Computed values

r2SCAN+U run on Li4Cu3Mn(PO4)4 in Pm finished: unit cell volume (28 atoms) = 285.3 Å³
rigid-ion Morse (force field) run on MgGe3O7 in C2 finished: cell volume = 249.6 Å³, number of formula units Z = 2, volume per atom = 11.34 Å³